| compound | space group | case | functional | remark | result | measured |
|---|---|---|---|---|---|---|
| YAu | Cmcm | (110) surface, ending in Au over Y | r2SCAN | - | surface energy per unit area 1.17 J m-2 | - |
| ordered Mg0.5Zn0.5S | Pmc2_1, #26 | Zn monovacancy | HSE06 | further charges may be stable | (+3/+2) defect level above the top of the valence band 0.21 eV; (+3/+2) defect level below the bottom of the conduction band 3.68 eV; (+2/0) defect level above the top of the valence band 0.87 eV; (+2/0) defect level below the bottom of the conduction band 3.01 eV; (0/−2) defect level above the top of the valence band 1.50 eV; (0/−2) defect level below the bottom of the conduction band 2.39 eV | - |
| monoclinic HfTe3(001)/trigonal MgCl2(0001) | - | - | r2SCAN+rVV10 | - | minimum distance across the interface d_min 3.74 Å; potential step due to the interface dipole 0.0810 eV | - |
| MnVF6 | P-1 | - | r2SCAN+U | - | electron effective mass mn* (density of states) 4.5 m0; 300 K effective density of conduction-band states NC 2.4e+20 cm⁻³; energy difference from the first conduction band to the next with the same spin 0.06 eV; absolute energy difference between the majority- and minority-spin conduction band edges 0.95 eV; valence-band hole effective mass 7.9 m0; hole density-of-states effective mass 6.2 m0 | - |
| IrAgCu2 | P4/mmm, #123 | - | r2SCAN+SOC | - | theoretical VBM–CBM gap 0.00 eV | - |
| Zr3Fe20B6 | Fm-3m, #225 | - | r2SCAN | - | magnetic moment 1.56 μ_B/atom | - |
| Sr5Ba | P4/mmm | - | HSE06 | doubtful: it includes the strain energy of another functional's geometry | formation energy 0.04 eV per atom | - |
| Sr2Al2GeO7 | P21 | - | r2SCAN shifted to the HSE06 gap | - | photon energy at which the direct absorption coefficient reaches 1 μm⁻¹ 5.67 eV; theoretical energy difference ΔE (absorption onset minus band gap) 0.29 eV; photon energy at which the direct absorption coefficient reaches 10 μm⁻¹ 6.82 eV; α_dir(589 nm) 0.00 per μm; maximum theoretical PV efficiency for a 0.5-micrometer-thick absorber (direct absorption only) 0.0 % | - |
| chalcopyrite ZnSiN2 | - | - | r2SCAN | - | G 128 GPa; Young modulus 321 GPa; Poisson's ratio 0.25; density 4.93 g/cm³; bulk modulus 217 GPa; universal anisotropy index A^U 0.86 | - |
| Nb4AlSb2 | I4/mcm, #140 | - | r2SCAN | - | G 79.1 GPa; Young modulus 196 GPa; Poisson's ratio 0.24; density 7.75 g/cm³; bulk modulus 125 GPa; universal anisotropy index A^U 0.13 | - |
| K2Li2NpS4 | C2/m, #12 | - | r2SCAN | - | magnetic moment 0.33 μ_B/atom | - |
| VW2MnB4 | Pmm2, #25 | - | r2SCAN | - | theoretical VBM–CBM gap 0.00 eV | - |
| C14H8Cl2O2 | P2/c, #13 | - | r2SCAN+rVV10 | - | average QTAIM charge of C 0.15 e; average QTAIM charge of H 0.10 e; average QTAIM charge of O -1.16 e; average QTAIM charge of Cl -0.25 e | - |
| Ba2DyAg5S6 | C2/m, #12 | - | HSE06 | 4f levels left out | theoretical VBM–CBM gap 2.22 eV | - |
| C10H6Br2Cl2CuF2N2 | P2_1/c, #14 | - | HSE06 | - | maximum absolute site-projected moment within Cu spheres 0.66 μ_B | - |
| Sr6YSc(BO3)6 | R-3 | at 600 K | r2SCAN | - | κph 1.1 W m-1 K-1; lattice contribution to thermal conductivity in the isotopically pure limit 1.1 W m-1 K-1; κL at 100 nm grain size 1.1 W m-1 K-1; lattice thermal diffusivity (D_lat) 0.39 mm²/s; isochoric heat capacity Cv 2.86 MJ/(m³ K); specific-heat-weighted anharmonic phonon linewidth in percent of frequency 6.8 | - |
| NaH3Se2O6 | P21/c | - | r2SCAN | - | formation energy -1.05 eV per atom | formation enthalpy -1316.6 kJ/mol (single crystal, 298.15 K, solution/reaction calorimetry) |
| NaW2O4F5 | P1, #1 | - | r2SCAN+rVV10 | - | density 5.37 g/cm³; E_compound − E_competing phases 80 meV per atom; atomization energy per atom 5.45 eV per atom | - |
| CaGeSeO6 | P-31c | - | r2SCAN | - | energy above the convex hull 83 meV per atom; atomization energy per atom 4.57 eV per atom; density 4.58 g/cm³ | - |
| Rh4Zn3Al | P4/mmm | - | r2SCAN | - | volume-normalised absorption cross-section of a small spherical particle in water over 400–700 nm 19 μm²/μm³; volume-normalised absorption cross-section of a small spherical particle in water over 700–1350 nm 7.7 μm²/μm³ | - |
| SrTa2O6 | Pnma | Sr and Ta on each other's sites, charge: 0 | r2SCAN | - | antisite pair formation energy (nearby sites) 5.49 eV | - |
| Mn4AgC2As | P-6m2, #187 | - | PBEsol+SOC | - | theoretical VBM–CBM gap 0.00 eV | - |
| La3Ni2Si3 | Cmcm | - | r2SCAN | - | average volume per atom 21.1 Å3/atom | - |
| monoclinic HfO2 | P21/c | In on Hf's site next to interstitial Li | HSE06 | some electrons of In_Hf–Li_i(-2) may be the host's own; shallow levels aren't counted | lower limit of the stable charge-state range -2 e | - |
| CaPdP2O7 | Imma | - | r2SCAN with spin–orbit coupling | The undoped crystal's own electrons and holes change the coefficient by 10 μV/K or more up to 10¹⁸ per cm³ at 600 K and up to 10¹⁹ at 900 K, and the second set's often at heavier doping and lower temperature too. Those values hang on the gap, and on giving electrons and holes the same relaxation time. r2SCAN usually makes a gap too narrow. HSE06 gives these bands a gap of 2.38 eV | Seebeck coefficient Sa of the undoped material at 600 K 652 μV/K; Seebeck coefficient Sa of the undoped material at 900 K 470 μV/K; intrinsic Seebeck coefficient along the b axis at 600 K -789 μV/K; intrinsic Seebeck coefficient along the b axis at 900 K -573 μV/K; Seebeck coefficient Sc of the undoped material at 600 K -763 μV/K; Seebeck coefficient Sc of the undoped material at 900 K -546 μV/K | - |
| Cu2GeS3 | P31m | - | r2SCAN | - | centroid of the occupied S 3p PDOS (EF = 0) -4.87 eV | - |
| ZrTaCr4 | F-43m | - | r2SCAN | - | interband contribution to ε2 at 3 eV 21; interband contribution to ε2 at 5 eV 9.2 | - |
| NaWF6 | C2/m, #12 | - | r2SCAN+U | - | W magnetic moment 0.45 μ_B | - |
| RhNb3S6 | P-1, #2 | - | r2SCAN | - | reflectance at 450 nm 39 %; reflectance at 550 nm 38 %; reflectance at 633 nm 42 %; reflectance at 650 nm 43 % | - |
| ordered WS0.75Se1.25 | Pm, #6 | biaxially strained by -0.8% in the (001) plane | r2SCAN+D3(BJ) | - | average volume per atom 19.3 Å3/atom | - |
| LiYNiSi | F-43m, #216 | in the unit cell of LiYPdSi | PBEsol | - | largest single-site spin moment (m_max) 0.000 μ_B | - |
| Zr4NiZn | P4/mcc | - | r2SCAN | - | G 11 GPa; Young modulus 32 GPa | - |